DFT results

formula  space group  functional  result  expt.
WCsOF5  Imm2, no. 44  r2SCAN+rVV10  volumetric mass density 3.87 g cm⁻³; cohesive energy 4.98 eV per atom  -
Tl2Se  P31m  r2SCAN+rVV10  volumetric mass density 8.76 g cm⁻³; ΔE vs. competing phases -56 meV atom⁻¹; cohesive energy 2.89 eV per atom  Tl2Se (phase not stated): cohesive energy = 2.37 eV per atom (heats of formation); Tl2Se (tetragonal, P4/n): density = 9.05 g/cm³